DFT results

LuSbS4 (space group No. 15) / DFT (r2SCAN) / lowest zone-centre optic mode frequency (negative when imaginary): 66.94 1/cm
GdTbO2Br2 (space group P4mm) / r2SCAN+rVV10 / in-plane (ab) hole effective mass: 2.2 mₑ / hole effective mass along the c axis: 1.3 mₑ
Cs2AgAmBr6 (space group Fm-3m) / r2SCAN+rVV10 / energy above the convex hull: 5 meV/atom / atomization energy per atom: 3.31 eV/atom / crystal density: 5.09 g/cm3 / formation energy with SOC: -1.694 eV/atom
MoZnMg2O6 (space group No. 146) / DFT (r2SCAN) / ordinary refractive index: 2.130 / refractive index for light polarized along the c axis: 1.964
Sn3SeS3 (space group No. 11) / r2SCAN+rVV10 / S 3p-band center vs. EF (occupied states): -3.45 eV
wurtzite GaN, O incorporated on the N sublattice / a hydrogen-like model (on r2SCAN's band mass) (remark: a hydrogen-like estimate) / EC − ED (HSE06): 0.03 eV / HSE06 ionization energy of the deepest defect level, measured from the nearer band edge: 0.03 eV
Ni5NbP6O24 (space group No. 146) / r2SCAN+U / me* in the ab plane: 8.2 mₑ
NbTi2Sc (space group No. 123) / DFT (r2SCAN) / shear modulus μ: 29.4 GPa / E-modulus: 79.4 GPa / Poisson ratio: 0.35 / crystal density: 5.00 g/cm3 / bulk modulus under hydrostatic loading: 88.4 GPa / universal elastic anisotropy index: 0.43
ordered Hg0.5Zn0.5Se (space group No. 122), Li incorporated on the Hg sublattice / hybrid DFT (HSE06) / (0/−1) defect level above the top of the valence band: 0.02 eV / (0/−1) defect level below the bottom of the conduction band: 0.98 eV
RuTi2Zr2 (space group No. 166) / MACE-MPA-0 (machine-learned potential) / lowest zone-centre optic mode frequency (negative when imaginary): 121.9 1/cm
C13H8F2O (space group C2/c) / r2SCAN+rVV10 / energy above the convex hull: 250 meV/atom / atomization energy per atom: 5.38 eV/atom / crystal density: 1.52 g/cm3
NiSn2F6(10-10) (space group No. 147), 20.3 Å thick film / PBEsol+DMFT / largest lasting magnetic moment of any d shell in the paramagnetic regime: 1.935 μB / maximum short-time (τ = 0) d-shell moment: 1.952 μB
Rb3HoY2Se6 (space group C2/m) / r2SCAN+rVV10 / electron effective mass: 0.53 mₑ
Fr4H3F (space group Pm-3m) / hybrid DFT (HSE06) / theoretical E_gap: 2.67 eV
IrCaGe3 (space group No. 107) / DFT (r2SCAN) / N(EF): 0.32 per eV per atom
Tm4O7BCl (space group No. 14) / DFT (r2SCAN) / second-order elastic constant C11: 216 GPa / second-order elastic constant C12: 91.2 GPa / second-order elastic constant C13: 70.5 GPa / second-order elastic constant C22: 227 GPa / second-order elastic constant C23: 104 GPa / second-order elastic constant C33: 202 GPa